Calculated properties

compound, space group, system, method, result
Pb2SnCl6, R-3m, -, vdW-DF3-opt1, frequency of the lowest Γ-point optical mode (negative values denote imaginary frequencies) 20.03 cm-1
LaAsTe, #129, -, DFT-PBEsol, frequency of the lowest Γ-point optical mode (negative values denote imaginary frequencies) -102.3 cm-1
SnGe4C, #119, -, DFT-PBEsol, frequency of the lowest Γ-point optical mode (negative values denote imaginary frequencies) 46.28 cm-1
C15H7Cl2N4O2, #14, -, PET-MAD-S 1.6+D3(BJ) (machine-learned potential), frequency of the lowest Γ-point optical mode (negative values denote imaginary frequencies) 22.74 cm-1
Na2PbHgCl6, #146, -0.75% uniaxial strain along [1-100], DFT-PBEsol, frequency of the lowest Γ-point optical mode (negative values denote imaginary frequencies) 49.99 cm-1; direction-averaged optical dielectric constant 3.891; n∞ (orientational average) 1.973
K3LuBrCl5, #1, -, PET-MAD-S 1.6 (machine-learned potential), frequency of the lowest Γ-point optical mode (negative values denote imaginary frequencies) 35.83 cm-1
ordered InP0.75Sb0.25, #38, -, PET-MAD-S 1.6+D3(BJ) (machine-learned potential), "frequency of the lowest Γ-point optical mode (negative values denote imaginary frequencies) 37.66 cm-1; mean κ_lat (T = 300 K) 15.98 W m⁻¹ K⁻¹; κl,avg (300 K, no isotope scattering) 16.05 W m⁻¹ K⁻¹"
InGaSSe2, #160, -, r²SCAN+D3(BJ), frequency of the lowest Γ-point optical mode (negative values denote imaginary frequencies) 36.19 cm-1
AgH4MoNSe4, #82, on the lattice of AgH4MoNS4, r²SCAN+D3(BJ), frequency of the lowest Γ-point optical mode (negative values denote imaginary frequencies) -187.0 cm-1
SrNiYTaO6, #216, -, DFT-PBEsol, frequency of the lowest Γ-point optical mode (negative values denote imaginary frequencies) -283.0 cm-1
ordered Si0.5Sn0.5, #186, -, DFT-r2SCAN, frequency of the lowest Γ-point optical mode (negative values denote imaginary frequencies) 46.66 cm-1
Ba2PbF6, #71, -, DFT-r2SCAN, frequency of the lowest Γ-point optical mode (negative values denote imaginary frequencies) 28.80 cm-1
Au2In2SeS3, #8, -, DFT-r2SCAN, frequency of the lowest Γ-point optical mode (negative values denote imaginary frequencies) 45.69 cm-1
ordered Na0.5Li1.5Te, #115, -, DFT-PBEsol, frequency of the lowest Γ-point optical mode (negative values denote imaginary frequencies) 65.35 cm-1; direction-averaged optical dielectric constant 4.860; n∞ (orientational average) 2.205; ne − no -0.004
Ca3AuN, #221, +2.4% uniaxial strain along [001], DFT-HSE06, frequency of the lowest Γ-point optical mode (negative values denote imaginary frequencies) 64.42 cm-1
Cs2NaAsF6, #225, -, DFT-PBEsol, frequency of the lowest Γ-point optical mode (negative values denote imaginary frequencies) 71.42 cm-1